Computed values

Q: What does DFT (r2SCAN) give for AgAu6 (space group P4/mmm)?
A: The convex hull distance ΔE_hull is 56 meV atom⁻¹, the E_coh is 3.32 eV atom⁻¹, the Fermi-level density of states is 0.21 per eV per atom, the γ_bare is 3.50 mJ/(mol K²), the calculated density is 16.27 g/cc and the formation energy with SOC is 0.024 eV atom⁻¹.

Q: What does DFT (r2SCAN) give for Ba2Ir2Ga (space group C2/c)?
A: The convex hull distance ΔE_hull is 75 meV atom⁻¹, the E_coh is 4.63 eV atom⁻¹, the Fermi-level density of states is 0.45 per eV per atom, the γ_bare is 5.35 mJ/(mol K²), the calculated density is 9.65 g/cc and the formation energy with SOC is -0.373 eV atom⁻¹.

Q: What does DFT (r2SCAN) give for Ca3MgAu4 (space group P4/mmm)?
A: The convex hull distance ΔE_hull is 37 meV atom⁻¹, the E_coh is 3.46 eV atom⁻¹, the Fermi-level density of states is 0.56 per eV per atom, the γ_bare is 10.64 mJ/(mol K²), the calculated density is 8.80 g/cc and the formation energy with SOC is -0.762 eV atom⁻¹.

Task: estimate the DFT (r2SCAN) result for Sc₂Hf₆Zr (space group No. 12).
Answer: convex hull distance ΔE_hull 40 meV atom⁻¹, E_coh 5.74 eV atom⁻¹, Fermi-level density of states 0.82 per eV per atom, γ_bare 17.46 mJ/(mol K²), calculated density 10.09 g/cc and formation energy with SOC 0.027 eV atom⁻¹

Q: What does DFT (r2SCAN) give for Y₃Ag₄Sn₄ (space group No. 71)?
A: The convex hull distance ΔE_hull is 2 meV atom⁻¹, the E_coh is 3.90 eV atom⁻¹, the Fermi-level density of states is 0.21 per eV per atom, the γ_bare is 5.4 mJ/(mol K²), the calculated density is 7.63 g/cc and the formation energy with SOC is -0.545 eV atom⁻¹.

Task: estimate the DFT (r2SCAN) result for UPt2 (space group Cmcm).
Answer: convex hull distance ΔE_hull 45 meV atom⁻¹, E_coh 6.53 eV atom⁻¹, Fermi-level density of states 0.61 per eV per atom, γ_bare 4.29 mJ/(mol K²), calculated density 17.67 g/cc and formation energy with SOC -0.916 eV atom⁻¹
When UPt2 (phase not stated) is measured, the Sommerfeld coefficient is 77.1 mJ/(mol K²) (polycrystal, specific heat).

Q: What does DFT (r2SCAN) give for SrPtAl₂Ge (space group No. 107)?
A: The convex hull distance ΔE_hull is 0.0 meV atom⁻¹, the E_coh is 4.58 eV atom⁻¹, the Fermi-level density of states is 0.29 per eV per atom, the γ_bare is 3.40 mJ/(mol K²), the calculated density is 6.75 g/cc and the formation energy with SOC is -0.868 eV atom⁻¹.

Task: estimate the DFT (r2SCAN) result for La2Au3Al4Ge (space group P-4m2).
Answer: convex hull distance ΔE_hull 0.0 meV atom⁻¹, E_coh 4.42 eV atom⁻¹, Fermi-level density of states 0.34 per eV per atom, γ_bare 8.0 mJ/(mol K²), calculated density 8.42 g/cc and formation energy with SOC -0.814 eV atom⁻¹

Task: estimate the DFT (r2SCAN) result for Ag₆ZnIn₂ (space group No. 136).
Answer: convex hull distance ΔE_hull 27 meV atom⁻¹, E_coh 2.64 eV atom⁻¹, Fermi-level density of states 0.26 per eV per atom, γ_bare 5.58 mJ/(mol K²) and calculated density 9.69 g/cc

Q: What does r²SCAN+rVV10 give for BaAgAmS3 (space group C2/m)?
A: The convex hull distance ΔE_hull is 21 meV atom⁻¹, the E_coh is 4.59 eV atom⁻¹, the Fermi-level density of states is 0.36 per eV per atom, the γ_bare is 5.04 mJ/(mol K²), the calculated density is 6.49 g/cc and the formation energy with SOC is -1.743 eV atom⁻¹.

Q: What does DFT (r2SCAN) give for Mg₂Co₂AgZn₅ (space group No. 127)?
A: The convex hull distance ΔE_hull is 140 meV atom⁻¹, the E_coh is 2.30 eV atom⁻¹, the Fermi-level density of states is 0.34 per eV per atom, the γ_bare is 8.0 mJ/(mol K²) and the calculated density is 6.68 g/cc.

Q: What does DFT (r2SCAN) give for Tb3Os (space group Pnma) (remark: 4f levels left out)?
A: The convex hull distance ΔE_hull is 0.0 meV atom⁻¹, the Fermi-level density of states is 0.64 per eV per atom, the γ_bare is 6.00 mJ/(mol K²), the calculated density is 10.38 g/cc and the formation energy with SOC is -0.291 eV atom⁻¹.